{"formula": "Ba₂NpSe₄", "sg": "Pbam, #55", "xc": "r2SCAN+rVV10", "atomisation energy per atom [eV per atom]": 4.97, "ρ [g/cm3]": 5.99}
{"formula": "TlMnPaO6", "sg": "P312", "xc": "r²SCAN", "atomisation energy per atom [eV per atom]": 5.47, "ρ [g/cm3]": 8.52, "heat of formation with spin-orbit effects included [eV per atom]": -2.283}
{"formula": "BaY₂O₂", "sg": "I4/mmm, #139", "xc": "r2SCAN+rVV10", "atomisation energy per atom [eV per atom]": 5.85, "ρ [g/cm3]": 4.01}
{"formula": "NaCePo₂", "sg": "R-3m, #166", "xc": "r2SCAN+rVV10", "atomisation energy per atom [eV per atom]": 3.90, "ρ [g/cm3]": 6.75, "heat of formation with spin-orbit effects included [eV per atom]": -1.208}
{"formula": "NaPuSiS4", "sg": "P-1", "xc": "r²SCAN", "atomisation energy per atom [eV per atom]": 4.44, "ρ [g/cm3]": 4.26, "heat of formation with spin-orbit effects included [eV per atom]": -1.451}
{"formula": "BSeCl", "sg": "Amm2, #38", "xc": "AFQMC", "atomisation energy per atom [eV per atom]": 3.861}
{"formula": "KBiTeSe", "sg": "R3m, #160", "xc": "AFQMC", "atomisation energy per atom [eV per atom]": 2.912}
{"formula": "BaAc2Pu3Te6", "sg": "C2/m", "xc": "r2SCAN+rVV10", "atomisation energy per atom [eV per atom]": 4.66, "ρ [g/cm3]": 8.23, "heat of formation with spin-orbit effects included [eV per atom]": -1.602}
{"formula": "BaSr₆Ca", "sg": "Pm-3, #200", "xc": "r²SCAN", "atomisation energy per atom [eV per atom]": 1.81, "ρ [g/cm3]": 2.60}
{"formula": "Na₂CaNpSe₄", "sg": "P2/m, #10", "xc": "r2SCAN+rVV10", "atomisation energy per atom [eV per atom]": 4.27, "ρ [g/cm3]": 5.16, "heat of formation with spin-orbit effects included [eV per atom]": -1.741}
{"formula": "Li2ScNpTe4", "sg": "P2/m", "xc": "r2SCAN+rVV10", "atomisation energy per atom [eV per atom]": 4.12, "ρ [g/cm3]": 6.01, "heat of formation with spin-orbit effects included [eV per atom]": -1.287}
{"formula": "Sr₈Mg₂Zn", "sg": "C2/m, #12", "xc": "r²SCAN", "atomisation energy per atom [eV per atom]": 1.76, "ρ [g/cm3]": 2.80}